We ran r2SCAN meta-GGA on ScTiSnC (space group P63mc) and found that its real part ε_1 of the complex permittivity for 633 nm light is 1.5 and its imaginary dielectric function ε_2(633 nm) is 22.
When a MoSSe/WTeS van der Waals heterostructure is calculated with r2SCAN+rVV10 with HSE06 band edges, the ΔE_c (MoSSe relative to WTeS) is 0.713 eV.